Calculated properties

* NV⁻ center in diamond with 1.1% ¹³C under (−1.5, +1.5, 0)% strain: VASP (PBE) and PyCCE Fermi contact interaction for carbon-13 at C1 104 MHz, number of nuclear memories per center 0.327, effective transverse relaxation time T_2* 2.30 µs, T_2^Hahn 0.900 ms
* 3C-SiC:NV⁻ (side Sn, back Sn, strain ε = (+1.2%, +0.6%, 0%), ¹³C = 4.9%, ²⁹Si = 2.5%): VASP (HSE06) and PyCCE Fermi contact interaction for carbon-13 at C1 121 MHz, number of nuclear memories per center 0.712, effective transverse relaxation time T_2* 1.18 µs